First-principles data

Q: What does r²SCAN+U give for LaMnSnO5 (Pc)?
A: The conventional cell volume is 421.8 Å³ and the number of atoms in the cell is 32.

Q: What does PBE give for WSiC2 (P-4m2)?
A: The conventional cell volume is 48.47 Å³, the number of formula units Z is 1 and the volume per atom is 12.12 Å³.

Task: estimate the MACE-MPA-0 (machine-learned potential) result for AuCuSn2 (Imm2).
Answer: conventional cell volume 347.3 Å³, number of atoms in the cell 16 and volume per atom 21.71 Å³

Q: What does r²SCAN+D4 give for (C6H8O2)(Cl2) (P-1)?
A: The conventional cell volume is 201.4 Å³ and the number of formula units Z is 1.

Q: What does r2SCAN give for MgZr(BO3)2 (P312)?
A: The conventional cell volume is 100.8 Å³, the number of atoms in the cell is 10 and the volume per atom is 10.08 Å³.

Task: estimate the WC result for CuAl3 (P4/mmm).
Answer: conventional cell volume 58.79 Å³ and number of formula units Z 1

Q: What does r²SCAN+rVV10 give for KMn2SbTe (I4mm)?
A: The conventional cell volume (Z = 2) is 284.9 Å³ and the volume per atom is 28.49 Å³.

Q: What does r2SCAN give for chromium ditelluride (CrTe2) (Pa-3)?
A: The conventional cell volume is 303.6 Å³, the number of formula units Z is 4 and the volume per atom is 25.30 Å³.

Task: estimate the r2SCAN result for Ba3Ta2O8 (R-3m).
Answer: conventional cell volume (hexagonal axes) 681.7 Å³ and number of atoms in the cell 39

Task: estimate the optB86b-vdW result for In3AlSb2As2 (P3m1).
Answer: conventional cell volume (8 atoms) 245.8 Å³

Task: estimate the r²SCAN+rVV10 result for Na2TlSbCl6 (R3).
Answer: conventional cell volume (hexagonal axes) 835.2 Å³, number of formula units Z 3 and volume per atom 27.84 Å³

Task: estimate the r²SCAN+U+rVV10 result for AgMnTiBr6 (P312).
Answer: conventional cell volume (Z = 1) 240.8 Å³